DFT results

We ran r2SCAN+SOC on holes in LaY7O12 (I212121, #24) and found that its max. power factor/τ (T = 300 K) is 6.0 ×10¹⁰ W/(m K² s), its max. power factor/τ (T = 600 K) is 7.0 ×10¹⁰ W/(m K² s) and its max. power factor/τ (T = 900 K) is 8.3 ×10¹⁰ W/(m K² s).
We ran HSE06+SOC on electrons in Ba4Zr3TiO12 (P4/mmm, #123) and found that its max. power factor/τ (T = 300 K) is 3.5 ×10¹⁰ W/(m K² s), its max. power factor/τ (T = 600 K) is 6.9 ×10¹⁰ W/(m K² s) and its max. power factor/τ (T = 900 K) is 10 ×10¹⁰ W/(m K² s).